## I41/amd Mg2NF(101) on Cm AlGa3N4(010) [wurtzite (11-20)]
r²SCAN+rVV10 results
work of separation: 1.55 J/m^2
closest atomic contact across the interface: 1.73 Å
interfacial dipole: -1.73 eV

## tetragonal SrS2(001) on cubic Na2Te(111)
r²SCAN+rVV10 results
work of separation: 0.24 J/m^2
closest atomic contact across the interface: 2.85 Å
interfacial dipole: 0.43 eV

## cubic YZn(110) on cubic GeTe(110)
r²SCAN+rVV10 results
remark: this method failed a lab check: work of separation
work of separation: 1.89 J/m^2

## orthorhombic BaCl2(100) on cubic PbSe(100)
r²SCAN+rVV10 results
work of separation: 0.347 J/m^2
closest atomic contact across the interface: 2.93 Å
interfacial dipole: 0.0383 eV

## cubic LuMg(110) on trigonal BaMg2Sb2(0001)
r²SCAN+rVV10 results
remark: this method failed a lab check: work of separation
work of separation: 1.18 J/m^2

## trigonal GaAsO4(0001) on hexagonal MoSe2(0001)
r²SCAN+rVV10 results
work of separation: 0.311 J/m^2
closest atomic contact across the interface: 2.85 Å
interfacial dipole: 0.649 eV

## rhombohedral CaPdF6(11-20) on tetragonal PrOCl(001)
r²SCAN+rVV10 results
work of separation: 0.41 J/m^2
closest atomic contact across the interface: 2.48 Å
interfacial dipole: -0.45 eV

## Pm-3m Pd3Sn(111) on P21 Te2O5(001)
r²SCAN+rVV10 results
remark: this method failed a lab check: work of separation
work of separation: 0.83 J/m^2

## 4H SiC(11-20) on P3221 SiO2(10-10)
r²SCAN+rVV10 results
work of separation: 3.15 J/m^2
closest atomic contact across the interface: 1.64 Å
interfacial dipole: 0.407 eV

## tetragonal AgAuF4(112) on tetragonal BaCu2O2(112)
r²SCAN+rVV10 results
work of separation: 2.32 J/m^2
closest atomic contact across the interface: 1.81 Å
interfacial dipole: 1.54 eV

## tetragonal WB(001) on monoclinic MoTe2(001)
r²SCAN+rVV10 results
work of separation: 1.25 J/m^2
closest atomic contact across the interface: 2.70 Å
contact potential difference (CPD): -0.14 eV

## Pnnm PtO2(110) on Fm-3m BaTe(100)
r²SCAN+rVV10 results
work of separation: 1.64 J/m^2
closest atomic contact across the interface: 2.38 Å
interfacial dipole: 3.56 eV

## cubic YPd3(100) on cubic MgO(100)
r²SCAN+rVV10 results
remark: this method failed a lab check: work of separation
work of separation: 1.32 J/m^2

## trigonal SiTe2(0001) on hexagonal BN(0001)
r²SCAN+rVV10 results
remark: this method failed a lab check: work of separation
work of separation: 0.306 J/m^2

## monoclinic TaSb2(10-1) on orthorhombic MoO3(100)
r²SCAN+rVV10 results
remark: this method failed a lab check: work of separation
work of separation: 0.47 J/m^2

## cubic FeNi3(110) on cubic CaO(100), fit 2
r²SCAN+rVV10 results
remark: this method failed a lab check: work of separation
work of separation: 1.89 J/m^2